## Hf4 N1 (space group Cmmm)
r²SCAN results
volume of the unit cell (Z = 2): 185.4 Å³
volume per atom: 18.54 Å³

## Ca1 O8 Sr1 Y2 (space group Cm)
PBEsol results
volume of the unit cell: 333.0 Å³
number of formula units Z: 2

## Rh2 Ti1 V1 (space group P4/mmm)
MACE-MPA-0 (machine-learned potential) results
volume of the unit cell (Z = 1): 57.26 Å³

## Cr2 Mn3 Ti3 (space group R-3m)
r²SCAN results
volume of the unit cell (hexagonal axes): 300.4 Å³
number of formula units Z: 3
volume per atom: 12.52 Å³

## Al1 Ni1 Ta1 W1 (space group F-43m)
rMS-RPBEl results
volume of the unit cell: 237.3 Å³
number of atoms in the cell: 16

## Al4 As3 P1 (space group Pm)
r²SCAN results
volume of the unit cell (8 atoms): 178.2 Å³
volume per atom: 22.28 Å³

## MgHfAg2 (space group Fm-3m)
SCAN+rVV10 results
volume of the unit cell (16 atoms): 286.7 Å³
volume per atom: 17.92 Å³

## Nb2NiAl3 (space group R-3m)
MS-B86bl results
volume of the unit cell (hexagonal axes): 267.9 Å³
number of atoms in the cell: 18

## Rb2CdPbTe4 (space group P4/nbm)
PET-OMat-S (machine-learned potential) results
volume of the unit cell: 627.7 Å³
number of atoms in the cell: 16
volume per atom: 39.23 Å³

## Br1 La1 O4 W1 (space group P-1)
r²SCAN results
volume of the unit cell (Z = 2): 281.4 Å³

## Ge1 Pb3 S4 (space group P4/mmm)
PBEsol results
volume of the unit cell (8 atoms): 193.3 Å³

## Al1 K1 Se2 (space group I4/mcm)
r²SCAN results
volume of the unit cell (Z = 4): 419.5 Å³

## Ag1 Co2 Hf8 Mg1 (space group I4/mmm)
r²SCAN results
volume of the unit cell: 468.7 Å³
number of atoms in the cell: 24

## As3 S6 Sc1 (space group R3m)
HSE06+D3(BJ) results
volume of the unit cell (hexagonal axes, Z = 3): 581.7 Å³

## Gd2 O2 Se3 V2 (space group P3m1)
r²SCAN results
volume of the unit cell: 165.0 Å³
number of formula units Z: 1

## Pt1 Y1 Zn1 (space group Cmcm)
r²SCAN results
volume of the unit cell (Z = 4): 232.6 Å³

## Ni1 S2 (space group Pnnm)
r²SCAN+rVV10 results
volume of the unit cell: 88.51 Å³
number of formula units Z: 2

## GeS$_2$-II
PBE results
remark: doubtful: it relaxed to a cell whose proportions differ from the given one's by over 8%
volume of the unit cell: 306.1 Å³
number of formula units Z: 4

## As4 La3 Pd4 Sr1 (space group C2/m)
HSE06 results
volume of the unit cell: 541.6 Å³
number of formula units Z: 2

## Al6 Nb1 Ta1 (space group C2/m)
PBEsol results
volume of the unit cell: 249.7 Å³
number of atoms in the cell: 16

## Ba5 O2 Sb2 (space group P4/mmm)
r²SCAN results
volume of the unit cell (9 atoms): 303.3 Å³

## CaB2H8 (space group C2)
r²SCAN results
volume of the unit cell (Z = 2): 179.5 Å³

## S1 Se1 Zr3 (space group Cmcm)
B3PW91 results
volume of the unit cell: 435.5 Å³
number of formula units Z: 4

## In2 Mg1 O1 Y1 (space group P4/mmm)
MACE-MPA-0 (machine-learned potential) results
volume of the unit cell: 115.7 Å³
number of atoms in the cell: 5